Simulation summary

Task: estimate the r²SCAN+rVV10 result for amorphous As38Te62 (remark: a learned potential made the glass).
Answer: vibrational entropy at 300 K 5.71 k_B per atom and zero-point energy 20.2 meV/atom

Q: What does r²SCAN+rVV10 give for non-crystalline S0.55Te0.38Ge0.07 (remark: a learned potential made the glass)?
A: The vibrational entropy at 300 K is 4.73 k_B per atom and the zero-point energy is 31.9 meV/atom.

Task: estimate the r²SCAN+rVV10 result for non-crystalline Ge0.32Se0.28Te0.21S0.19 (remark: a learned potential made the glass).
Answer: vibrational entropy at 300 K 4.73 k_B per atom and zero-point energy 29.9 meV/atom

Q: What does r²SCAN+rVV10 give for amorphous Sb17Te83 (remark: a learned potential made the glass)?
A: The vibrational entropy at 300 K is 6.23 k_B per atom and the zero-point energy is 16.0 meV/atom.